{"formula": "TaMn4Ir", "sg": "F-43m", "xc": "DFT-r2SCAN", "absorptive part of the interband relative permittivity at 0.5 eV": 61, "absorptive part of the interband relative permittivity at 0.75 eV": 35, "absorptive part of the interband relative permittivity at 1 eV": 39, "absorptive part of the interband relative permittivity at 1.25 eV": 44, "absorptive part of the interband relative permittivity at 1.5 eV": 41, "absorptive part of the interband relative permittivity at 2 eV": 36}
{"formula": "MgS2O6F2", "sg": "P-3", "case": "free holes", "xc": "r2SCAN+SOC", "remark": "The holes are so heavy that they may hop rather than move in bands, which the calculation assumes", "300 K Seebeck coefficient when doped to 1e+18 carriers per cubic centimeter [μV/K]": 890, "300 K Seebeck coefficient when doped to 1e+19 carriers per cubic centimeter [μV/K]": 692, "300 K Seebeck coefficient when doped to 1e+20 carriers per cubic centimeter [μV/K]": 493, "300 K Seebeck coefficient when doped to 1e+21 carriers per cubic centimeter [μV/K]": 294}